Simulation summary

PBE run on SrRu2C2 [I4/mmm] finished: heat of formation = 0.1 eV per atom